r²SCAN predicts that the $\mathrm{V_{Zr}}$–$\mathrm{Nb_{Zr}}$ pair in monoclinic ZrO$_{2}$ has a metastable (−2/−1) defect level above the top of the valence band of 0.98 eV and a metastable (−3/−2) defect level above the top of the valence band of 0.78 eV. HSE predicts that the $\mathrm{V_{In}}$ defect in InGaZnO$_{4}$ (space group P2/m) (an ordered alloy) has a metastable (−2/−1) defect level above the top of the valence band of 1.27 eV and a metastable (−2/−1) defect level below the bottom of the conduction band of 1.71 eV. r²SCAN predicts that the $\mathrm{V_{O}}$–$\mathrm{F_{O}}$ pair in wurtzite BeO (space group P6$_{3}$mc) has a metastable (+2/+3) defect level above the top of the valence band of 2.72 eV and a metastable (+1/+2) defect level above the top of the valence band of 2.52 eV. HSE predicts that the $\mathrm{F_{O}}$ defect in low quartz (SiO$_{2}$) has a metastable (0/+1) defect level above the top of the valence band of 5.45 eV, a metastable (0/+1) defect level below the bottom of the conduction band of 2.33 eV, a metastable (−1/0) defect level above the top of the valence band of 4.91 eV and a metastable (−1/0) defect level below the bottom of the conduction band of 2.88 eV. HSE predicts that the $\mathrm{N_{i}}$–$\mathrm{Si_{C}}$ pair in 4H-SiC (remark: Si_C–N_i can rearrange into a lower defect) has a metastable (+1/+2) defect level above the top of the valence band of 0.91 eV and a metastable (+1/+2) defect level below the bottom of the conduction band of 2.23 eV. HSE predicts that S on Ge's site next to interstitial F in diamond-cubic Ge (space group Fd-3m) (remark: a level of S_Ge–F_i(0) may be missing) has a metastable (−1/0) defect level above the top of the valence band of 0.44 eV and a metastable (−1/0) defect level below the bottom of the conduction band of 0.30 eV. r²SCAN gives the $\mathrm{O_{i}}$–$\mathrm{Si_{Y}}$ pair in cubic Y$_{2}$O$_{3}$ (space group Ia$\bar{3}$) a metastable (+1/+2) defect level above the top of the valence band of 0.04 eV, a metastable (−2/−1) defect level above the top of the valence band of 4.74 eV and a metastable (−3/−2) defect level above the top of the valence band of 4.21 eV. HSE predicts that N on O's site next to N on O's site in anatase TiO2 (space group I41/amd) (remark: a level of N_O–N_O may be missing) has a metastable (−2/−1) defect level above the top of the valence band of 1.83 eV and a metastable (−2/−1) defect level below the bottom of the conduction band of 1.81 eV. HSE gives the $\mathrm{Ti_{Hf}}$–$\mathrm{Al_{Hf}}$ pair in o-HfO$_{2}$ (space group Pca2$_{1}$) (remark: Al_Hf–Ti_Hf(-8) may not be converged; some electrons of Al_Hf–Ti_Hf(-8) may be the host's own) a metastable (−8/−7) defect level above the top of the valence band of 5.51 eV and a metastable (−8/−7) defect level below the bottom of the conduction band of 0.58 eV. HSE gives the $\mathrm{H_{i}}$–$\mathrm{H_{i}}$ pair in hexagonal La$_{2}$O$_{3}$ (space group P$\bar{3}$m1) a metastable (−2/−1) defect level above the top of the valence band of 1.83 eV and a metastable (−2/−1) defect level below the bottom of the conduction band of 3.48 eV. r²SCAN predicts that the $\mathrm{C_{O}}$ defect in bixbyite In$_{2}$O$_{3}$ (space group Ia$\bar{3}$) has a metastable (+2/+3) defect level above the top of the valence band of 0.74 eV. r²SCAN predicts that F on O's site next to Ti on Hf's site in HfSiO4 (space group I41/amd) has a metastable (−2/−1) defect level above the top of the valence band of 6.07 eV and a metastable (−3/−2) defect level above the top of the valence band of 5.40 eV.